| Formula | Space group | Functional | Result |
|---|---|---|---|
| cubic SnNiTh | F-43m | r²SCAN | maximum longitudinal piezoelectric coefficient e$_{33}$* 0.76 C/m²; maximum longitudinal piezoelectric coefficient d$_{33}$* 10.5 pC/N; maximum piezoelectric strain constant in shear 18.2 pC/N; magnitude of the hydrostatic piezoelectric coefficient d$_{h}$ 0.0 pC/N; largest longitudinal piezoelectric voltage constant 37.2 mV m/N; maximum thickness-mode electromechanical coupling coefficient k_t² 1.4 % |
| tetragonal Bi$_{2}$Pt$_{4}$Ti$_{3}$Sb$_{2}$ | I-42m | r²SCAN | maximum longitudinal piezoelectric coefficient e$_{33}$* 0.42 C/m²; maximum longitudinal piezoelectric coefficient d$_{33}$* 3.9 pC/N; maximum piezoelectric strain constant in shear 7.2 pC/N; magnitude of the hydrostatic piezoelectric coefficient d$_{h}$ 0.0 pC/N; largest longitudinal piezoelectric voltage constant 18.3 mV m/N; maximum thickness-mode electromechanical coupling coefficient k_t² 0.4 % |
| tetragonal disodium tetrasulfide | I-42d | r²SCAN | maximum longitudinal piezoelectric coefficient e$_{33}$* 0.04 C/m²; maximum piezoelectric strain constant in shear 4.8 pC/N; magnitude of the hydrostatic piezoelectric coefficient d$_{h}$ 0.0 pC/N; maximum thickness-mode electromechanical coupling coefficient k_t² 0.1 %; maximum squared thickness-shear coupling factor 0.2 %; largest effective transverse piezoelectric coefficient of a clamped film 0.06 C/m² |
| triclinic TiAg$_{2}$BaSe$_{3}$S | P1 | r²SCAN+rVV10 and r²SCAN | maximum longitudinal piezoelectric coefficient e$_{33}$* 0.29 C/m²; maximum longitudinal piezoelectric coefficient d$_{33}$* 10.4 pC/N; maximum piezoelectric strain constant in shear 28.8 pC/N; magnitude of the hydrostatic piezoelectric coefficient d$_{h}$ 3.4 pC/N; largest longitudinal piezoelectric voltage constant 70.6 mV m/N; maximum thickness-mode electromechanical coupling coefficient k_t² 0.9 % |
| LiNbO2 | R3m | r²SCAN | maximum longitudinal piezoelectric coefficient e$_{33}$* 0.97 C/m²; maximum longitudinal piezoelectric coefficient d$_{33}$* 14.3 pC/N; maximum piezoelectric strain constant in shear 33.3 pC/N; magnitude of the hydrostatic piezoelectric coefficient d$_{h}$ 0.8 pC/N; largest longitudinal piezoelectric voltage constant 96.7 mV m/N; maximum thickness-mode electromechanical coupling coefficient k_t² 2.7 % |
| HgZnS2 | P-4m2 | r²SCAN | maximum longitudinal piezoelectric coefficient e$_{33}$* 0.61 C/m²; maximum longitudinal piezoelectric coefficient d$_{33}$* 10.0 pC/N; maximum piezoelectric strain constant in shear 21.7 pC/N; magnitude of the hydrostatic piezoelectric coefficient d$_{h}$ 0.0 pC/N; largest longitudinal piezoelectric voltage constant 68.3 mV m/N; maximum thickness-mode electromechanical coupling coefficient k_t² 2.4 % |
| triclinic Ti$_{4}$Ca$_{4}$GeSi$_{3}$O$_{20}$ | P1 | r²SCAN | maximum longitudinal piezoelectric coefficient e$_{33}$* 2.96 C/m²; maximum longitudinal piezoelectric coefficient d$_{33}$* 13.6 pC/N; maximum piezoelectric strain constant in shear 13.5 pC/N; magnitude of the hydrostatic piezoelectric coefficient d$_{h}$ 9.5 pC/N; largest longitudinal piezoelectric voltage constant 9.4 mV m/N; maximum thickness-mode electromechanical coupling coefficient k_t² 2.7 % |
| wurtzite magnesium selenide | - | r²SCAN+rVV10 and r²SCAN | maximum longitudinal piezoelectric coefficient e$_{33}$* 0.48 C/m²; maximum longitudinal piezoelectric coefficient d$_{33}$* 11.1 pC/N; maximum piezoelectric strain constant in shear 14.8 pC/N; magnitude of the hydrostatic piezoelectric coefficient d$_{h}$ 0.7 pC/N; largest longitudinal piezoelectric voltage constant 159 mV m/N; maximum thickness-mode electromechanical coupling coefficient k_t² 4.6 % |